First-principles data

Within DFT (r2SCAN), Hf2B3 (Cmcm) is found to have a resistivity times mean free path along worst axis of 22.6 ×10⁻¹⁶ Ω m². La2 P4 Y1 Zr1 (P2/m) was studied in DFT (r2SCAN), where its resistivity times mean free path along worst axis equals 27.3 ×10⁻¹⁶ Ω m².